r²SCAN predicts that MgCo2P [No. 62] has a total magnetic moment per formula unit of 0.00 μB.
LDA gives Mn3Ga [No. 25] (remark: another spin order may be lower) a total magnetic moment per formula unit of 8.21 μB.
r2SCAN+U predicts that ScGa3O6 [No. 146] has a total magnetic moment per formula unit of 0.00 μB.
r²SCAN gives Ba2SrCaCl8 [I4/mmm] a total magnetic moment per formula unit of 0.00 μB.
r2SCAN+rVV10 gives NaCl-type HgPo a total magnetic moment per formula unit of 0.00 μB.
HSE06 gives Li5Si [No. 191] a total magnetic moment per formula unit of 0.00 μB.
r²SCAN gives Zn3BeSe4 [I-42m] a total magnetic moment per formula unit of 0.00 μB.
PBEsol predicts that Zr2PPo [R-3m] has a total magnetic moment per formula unit of 0.00 μB.